DFT results

Calculations on CaGeN [P4/nmm, #129] with r2SCAN+rVV10 yield an elongation of the Wulff shape of 1.43, a flatness of the Wulff construction of 1, a percentage of total facet area from the dominant form in the equilibrium morphology of 54 %, an area-weighted mean surface energy from the Wulff construction of 0.85 J/m2, a formation energy ΔEf for a 5 nm crystallite of -0.722 eV per atom and a sphericity of the Wulff shape of 0.87.